Calculations on CaLuInO₄ (Imma) with r2SCAN meta-GGA yield a net moment of 0.00 μB per formula unit.
Calculations on Zr₄CoPdP₂ (Pm) with r2SCAN meta-GGA yield a net moment of 0.00 μB per formula unit.
With r2SCAN meta-GGA, we obtain for CsCu₆O₈ (P4₂/nmc) a net moment of 0.00 μB per formula unit.
With r2SCAN+rVV10, we obtain for La₄O₅ (P3̄m1) a net moment of 0.00 μB per formula unit.
With r2SCAN meta-GGA, we obtain for HfCu₂Ga₅ (I4/mmm) a net moment of 0.00 μB per formula unit.
With r2SCAN meta-GGA, we obtain for Rb₂YScS₄ (R3̄m) a net moment of 0.00 μB per formula unit.
Calculations on Co₄Si (I4/m) with HSE06 hybrid DFT yield a net moment of 6.92 μB per formula unit.
With r2SCAN+U, we obtain for Al₃BO₆ (P1̄) a net moment of 0.00 μB per formula unit.
Calculations on LaGeSi (P3̄m1) with DFT-LDA yield a net moment of 0.00 μB per formula unit.
Calculations on Sn4TeSe3 (Pm) with r2SCAN+rVV10 yield a net moment of 0.00 μB per formula unit.
Calculations on BaMgS₂ (Pnma) with r2SCAN+rVV10 yield a net moment of 0.00 μB per formula unit.
Calculations on Cd3Ni2F12 (R3) with r2SCAN+U (remark: the magnetic order is undecided) yield a net moment of 2.00 μB per formula unit.
With r2SCAN meta-GGA, we obtain for B19 AuCd (Pmma) a net moment of 0.00 μB per formula unit.
Calculations on Hg2As3Br (C2/c) with r2SCAN+rVV10 yield a net moment of 0.00 μB per formula unit.
With r2SCAN meta-GGA, we obtain for AgTl₂CrCl₆ (C2/m) (remark: other calculations of this phase find no net moment) a net moment of 3.0 μB per formula unit.
Calculations on Ti₅PdIn₄ (P4/mmm) with r2SCAN meta-GGA yield a net moment of 0.00 μB per formula unit.